Computed values

When Cs3TlF6 (space group I4/mmm, no. 139) is calculated with PBEsol, the median optical excitation energy is 12.30 eV.
When Hf2TeOH2Br2 (space group Pm) is calculated with MGGAC, the median optical excitation energy is 6.149 eV.
We ran HSEsol on BaSrGeAs2 (space group P21, no. 4) and found that its median optical excitation energy is 3.574 eV.
We ran TASK on Ag4C4N4Te3S (space group Pm, no. 6) and found that its median optical excitation energy is 6.478 eV.
We ran rev-vdW-DF2 on N (space group Immm) (at 1.5 GPa) and found that its median optical excitation energy is 10.49 eV.
We ran r2SCAN on ordered Sn0.5Ge0.5Se2 (space group P-42c, no. 112) and found that its median optical excitation energy is 4.910 eV.
When SbInO3 (space group Cm) is calculated with r2SCAN, the median optical excitation energy is 7.263 eV.
When Cu2AlGaS4 (space group I-4, no. 82) (1/1 superlattice) is calculated with PBEsol+D3(BJ), the median optical excitation energy is 5.276 eV.
We ran r2SCAN on Ga4Al2N5P (space group Cm, no. 8) (under an applied pressure of 4 GPa) and found that its median optical excitation energy is 7.228 eV.
We ran TASK on PbHfO3 (space group R-3c, no. 167) and found that its median optical excitation energy is 8.069 eV.
We ran r2SCAN on In2GaAlN4 (space group Amm2, no. 38) (+1% [100] uniaxial strain, lateral dimensions fixed) and found that its median optical excitation energy is 6.563 eV, its strain energy per atom is 1.107 meV per atom and its uniaxial stress (tension positive) is 2.971 GPa.
When K2SnH5F (space group I4mm) is calculated with r2SCAN, the median optical excitation energy is 7.824 eV.
We ran rev-vdW-DF2 on ScCl3 (space group Pmmn, no. 59) and found that its median optical excitation energy is 6.821 eV.
We ran QSGW on SnPbTi2O6 (space group I4mm, no. 107) and found that its median optical excitation energy is 8.302 eV.
When Al3B3N3SbP2 (space group P31m, no. 157) is calculated with PBEsol, the median optical excitation energy is 5.173 eV.
When ZrSnSi2O8 (space group I-4) (1 + 1 superlattice) is calculated with HSE06, the median optical excitation energy is 11.63 eV.